Formula, Space group, Case, Functional, Remark, Acceptor transition level relative to the valence band maximum [eV], Deepest defect level measured from the nearest band edge [eV]
monoclinic CdZn2Se3, No. 9, Na(Zn) center, a hydrogen-like model (on r2SCAN+rVV10's band mass), a hydrogen-like estimate, 0.08, 0.08